| crystal | space group | method | result |
|---|---|---|---|
| Zr2N2Po | I4/mmm | r²SCAN | conventional cell volume 181.4 Å³; number of formula units Z 2; volume per atom 18.14 Å³ |
| ordered CsSr0.5Ca0.5As | P-4m2 | r²SCAN | unit cell volume 236.0 Å³; number of atoms in the cell 6 |
| Cu2CdGeSe2Te2 | Fmm2 | GGA-PBEsol | cell volume (32 atoms) 807.2 Å³; volume per atom 25.23 Å³ |
| ordered In0.6Ga0.2Al0.2N | R3m | GGA-PBEsol | unit cell volume (hexagonal axes) 408.4 Å³; number of atoms in the cell 30; volume per atom 13.61 Å³ |
| Hf5Ti2N3 | R-3m | r²SCAN | unit cell volume (hexagonal axes, Z = 3) 457.5 Å³ |
| Rb2PdCl4 | P4/mmm | GGA-PBE | unit-cell volume 240.6 Å³; number of atoms in the cell 7 |
| FePd6Sb | P4/mmm | PET-OMat-S (machine-learned potential) | unit cell volume (Z = 1) 125.2 Å³ |
| Sc2InGaO6 | Cm | SevenNet-0 (machine-learned potential) | unit-cell volume 262.1 Å³; number of formula units Z 2 |
| ordered Cs0.5Rb0.5InF3 | I-4 | r²SCAN | unit cell volume (20 atoms) 401.0 Å³ |
| Ru6GeSi2 | P-62m | GGA-PBEsol | volume of the conventional unit cell 121.7 Å³; number of formula units Z 1 |
| Pt2LiB | P-3m1 | HSE12s | volume of the unit cell 53.92 Å³; number of formula units Z 1; volume per atom 13.48 Å³ |
| NaMg2AlSe2S2 | Fmm2 | GGA-PBEsol | conventional cell volume 772.4 Å³; number of atoms in the cell 32 |
| Sr2MgWO6 | P4/mbm | PET-MAD-S 1.6+D3(BJ) (machine-learned potential) | volume of the conventional unit cell (20 atoms) 249.5 Å³ |
| C3H9ClPb | P21/m | r²SCAN+D3(BJ) | volume of the conventional unit cell (28 atoms) 327.0 Å³ |
| Ag3Se2 | P-421m | GGA-PBEsol | volume of the unit cell (Z = 2) 220.6 Å³ |
| TiSnPtSe6 | P3m1 | r²SCAN+D3(BJ) | volume of the unit cell (Z = 1) 209.2 Å³; volume per atom 23.25 Å³ |
| EuAl4 | I4/mmm | r²SCAN | cell volume 210.3 Å³; number of formula units Z 2 |
| Ti4NbN4 | I4/m | HSE | volume of the conventional unit cell 188.4 Å³; number of atoms in the cell 18 |
| CuSbTe | Pnma | r²SCAN | volume of the unit cell (Z = 4) 341.4 Å³; volume per atom 28.45 Å³ |
| Zr3Ni4Ge4 | Immm | r²SCAN | conventional cell volume (22 atoms) 329.3 Å³; volume per atom 14.97 Å³ |
| Ta2Ga5 | P4/mbm | r²SCAN | unit cell volume 236.9 Å³; number of atoms in the cell 14; volume per atom 16.92 Å³ |
| NdTeF | P4/nmm | r²SCAN | volume of the unit cell (6 atoms) 134.8 Å³ |
| Cu2SnTe2 | C2/c | r²SCAN+rVV10 | unit-cell volume (20 atoms) 519.6 Å³ |
| TaMnRuGa | F-43m | GGA-PBEsol | unit cell volume 219.8 Å³; number of formula units Z 4 |